Calculated properties

SevenNet-0 (machine-learned potential) gives cubic InMn (space group Pm-3m, no. 221) (remark: not the ground state) an average volume per atom of 18.4 Å3/atom.